Calculated properties

Formula, Space group, Method, Result
strontium lead selenide Sr2PbSe3, "I4/mmm, no. 139", r2SCAN+rVV10, unit-cell volume (12 atoms) 359.3 Å³
VO2F, "Cc, no. 9", r2SCAN, unit-cell volume (16 atoms) 194.4 Å³
chromium aluminum vanadium selenide Cr2AlVSe6, "R3, no. 146", MACE-MPA-0 (machine-learned potential), unit-cell volume (hexagonal axes) 618.3 Å³; number of atoms in the cell 30
CaGeO2S, "P4mm, no. 99", PBEsol, unit-cell volume 73.26 Å³; number of formula units Z 1